Computed values

compound; space group; functional; result
Sc2Mg3Ge; Pm, no. 6; PET-OMat-S (machine-learned potential); "unit-cell volume 127.6 Å³; number of formula units Z 1"
Cd5SSe3Te; I4mm, no. 107; vdW-DF-cx; "conventional cell volume 459.8 Å³; number of formula units Z 2"
vulcanite CuTe; -; revPBE+D3; volume of the conventional unit cell (4 atoms) 81.20 Å³
Zr7GeO8Se8; R3, no. 146; r²SCANh; cell volume V (hexagonal axes, Z = 3) 1214 Å³
Ta2CS2; P3m1; r²SCAN+rVV10; "unit-cell volume 159.2 Å³; number of formula units Z 2; volume per atom 15.92 Å³"
B1 RbCl; -; PET-OMat-S (machine-learned potential); "unit cell volume 301.1 Å³; number of formula units Z 4"
Pb4Se5S3; Cm, no. 8; hybrid DFT (HSE06); "unit-cell volume 681.5 Å³; number of formula units Z 2"
Co11Ni4; P42/mnm, no. 136; DFT (r2SCAN); unit cell volume (Z = 2) 324.6 Å³
Ta6W7InSb2; P4/mmm; DFT (r2SCAN); unit cell volume (16 atoms) 298.2 Å³
Cd2ZnTe2Se; Imm2, no. 44; r²SCAN+rVV10; cell volume V (Z = 2) 361.4 Å³
Ga4NP2As; Cm, no. 8; DFT (r2SCAN); "cell volume 292.0 Å³; number of atoms in the cell 16"
Mg2Ti3Pd17Au6; P4/mmm; DFT (r2SCAN); "conventional cell volume 433.2 Å³; number of atoms in the cell 28"
Pt5CdSi; P4/mmm, no. 123; DFT (PBEsol); "volume of the unit cell 109.2 Å³; number of atoms in the cell 7"
LiLaSe2; R-3m, no. 166; DFT (r2SCAN); unit cell volume (hexagonal axes, Z = 3) 313.4 Å³
norsethite BaMgC2O6; R-3c, no. 167; DFT (LDA); "conventional cell volume (hexagonal axes) 697.2 Å³; number of atoms in the cell 60; volume per atom 11.62 Å³"
Au2ZnSiTe4; I-42m, no. 121; vdW-DF3-opt2; cell volume (Z = 2) 477.0 Å³